{"formula": "KRb3Li4Te4", "sg": "No. 38", "xc": "r²SCAN", "unit-cell volume [Å³]": 768.7, "number of atoms in the cell": 24}
{"formula": "MoRuNi2", "sg": "No. 119", "xc": "BEEF-vdW", "unit cell volume (8 atoms) [Å³]": 103.5}
{"formula": "LiNi2Sb", "sg": "No. 225", "xc": "OFR2", "unit cell volume (16 atoms) [Å³]": 207.0}
{"formula": "SrTiO3", "sg": "No. 11", "xc": "r²SCAN", "unit cell volume [Å³]": 164.2, "number of atoms in the cell": 10}
{"formula": "PdAu2Zn5", "sg": "I4/mmm", "xc": "r²SCAN", "volume of the conventional unit cell (16 atoms) [Å³]": 236.8}
{"formula": "Li2HCl", "sg": "No. 166", "xc": "SCAN", "unit cell volume (hexagonal axes) [Å³]": 157.1, "number of atoms in the cell": 12, "volume per atom [Å³]": 13.09}
{"formula": "defect chalcopyrite CdGa2Se4", "sg": "I-4", "xc": "r²SCAN", "volume of the conventional unit cell (14 atoms) [Å³]": 365.7}
{"formula": "CaTaNi4Pd2", "sg": "P-4m2", "xc": "r²SCAN", "unit cell volume (8 atoms) [Å³]": 112.1}
{"formula": "Rb2CrHfO4", "sg": "P2/m", "xc": "r²SCAN", "cell volume V (8 atoms) [Å³]": 124.7}
{"formula": "GdMgAu2", "sg": "No. 123", "xc": "GGA-PBE", "cell volume (12 atoms) [Å³]": 258.2}
{"formula": "TiW6O2N10", "sg": "No. 12", "xc": "HSE06", "cell volume V [Å³]": 383.0, "number of atoms in the cell": 38}
{"formula": "MnCoAl2", "sg": "No. 123", "xc": "r²SCAN", "cell volume [Å³]": 49.60, "number of atoms in the cell": 4, "volume per atom [Å³]": 12.40}
{"formula": "RbCrGeS3", "sg": "No. 11", "xc": "r²SCAN", "unit cell volume (12 atoms) [Å³]": 286.2}
{"formula": "Mo2ZrTi2N5", "sg": "No. 12", "xc": "GGA-PBEsol", "cell volume [Å³]": 202.0, "number of formula units Z": 2, "volume per atom [Å³]": 10.10}
{"formula": "Cd2SbCl", "sg": "R-3m", "xc": "PET-OMAD-S (machine-learned potential)", "unit cell volume (hexagonal axes) [Å³]": 307.6, "number of formula units Z": 3}
{"formula": "La2IrAg", "sg": "No. 160", "xc": "vdW-DF", "volume of the conventional unit cell (hexagonal axes) [Å³]": 368.6, "number of formula units Z": 3}